| Crystal | Space group | Functional | Remark | Result |
|---|---|---|---|---|
| NaPuW$_2$O$_8$ | I$\bar{4}$ | r2SCAN+U | - | net magnetization 0.42 μ_B/atom |
| Cd$_6$HgTe$_7$ | R3m | DFT-PBEsol | doubtful: the gap is so narrow that the bands may be inverted | CBM effective mass 0.03 m_0 |